First-principles data

Cs4HgSb2 in R-3m, rhombohedral / r²SCAN+rVV10 / in-plane electron effective mass m*_ab: 0.33 m_e / c-axis electron effective mass: 0.27 m_e
CuNi2TeO6 in P1 / r²SCAN+U / effective mass of electrons at an angle of 13° to [011]: 3.0 m_e / effective mass of electrons at an angle of 11° to [11−1]: 3.9 m_e / electron effective mass m* along a direction tilted 23° from the reciprocal axis b*: 25 m_e
Br3K5O2Rb2 in I4/mmm, tetragonal / r²SCAN+rVV10 / in-plane electron effective mass m*_ab: 0.40 m_e / c-axis electron effective mass: 0.46 m_e
C5H9NO2PbS in P21, monoclinic / r²SCAN+rVV10 / effective mass of electrons at an angle of 3° to the crystallographic a axis: 0.92 m_e / electron effective mass m_e* along the b direction: 1.7 m_e / electron effective mass along a direction 3° from the reciprocal axis c*: 7.6 m_e
BiO4Yb in P2/c, monoclinic / DFT (r2SCAN) / effective mass of electrons at an angle of 3° to the crystallographic a axis: 0.24 m_e / electron effective mass along a direction 3° from the reciprocal axis c*: 0.41 m_e / electron effective mass m_e* along the b direction: 0.48 m_e
LaMgRbTe3 in Cmcm, orthorhombic / r²SCAN+rVV10 / electron effective mass m_e* along the a direction: 0.38 m_e / electron effective mass m_e* along the b direction: 0.91 m_e / c-axis electron effective mass: 1.2 m_e
Cs2Nd2PaS6 in C2/m, monoclinic / r²SCAN+rVV10 / effective mass of electrons at an angle of 17° to [101]: 0.89 m_e / electron effective mass m_e* along the b direction: 1.1 m_e / effective mass of electrons at an angle of 6° to [10−1]: 1.6 m_e
C15H13Cl3N3NdO in P-1 / r²SCAN+rVV10 / effective mass of electrons at an angle of 20° to [11−1]: 3.0 m_e / effective mass of electrons at an angle of 5° to [1−11]: 9.6 m_e
CdCs2Np2S6 in C2/m, monoclinic / r²SCAN+rVV10 / electron effective mass m_e* along the b direction: 4.6 m_e / electron effective mass m_e* along the a direction: 12 m_e
AuIn5Se8 in P-42m / r²SCAN+rVV10 / in-plane electron effective mass m*_ab: 0.11 m_e / c-axis electron effective mass: 0.12 m_e
AlBa4NbO8 in Cmmm, orthorhombic / DFT (r2SCAN) / electron effective mass m_e* along the a direction: 0.97 m_e / c-axis electron effective mass: 1.2 m_e / electron effective mass m_e* along the b direction: 2.1 m_e
BiO8RuSc2 in Cmmm, orthorhombic / DFT (r2SCAN) / electron effective mass m_e* along the a direction: 3.2 m_e / electron effective mass m_e* along the b direction: 3.8 m_e / c-axis electron effective mass: 24 m_e
KS4SiTb in P21, monoclinic / r²SCAN+rVV10 / electron effective mass m_e* along the b direction: 0.85 m_e / effective mass of electrons at an angle of 6° to the crystallographic a axis: 1.1 m_e / electron effective mass along a direction 6° from the reciprocal axis c*: 5.4 m_e
Br8Li2NaNp in P-1, triclinic / r²SCAN+rVV10 / electron effective mass m_e* along the a direction: 13 m_e
C13H15NO5 in P-1, triclinic / r²SCAN+rVV10 / effective mass of electrons in the [1−10] direction: 2.5 m_e / effective mass of electrons at an angle of 14° to [110]: 20 m_e
Eu(H2SO4)2(HSO4)2 in P-1 / r²SCAN+rVV10 / electron effective mass m* along a direction tilted 15° from the reciprocal axis b*: 0.54 m_e / electron effective mass m* along a direction tilted 30° from the reciprocal axis a*: 0.59 m_e / electron effective mass m_e* at 13° from c: 0.60 m_e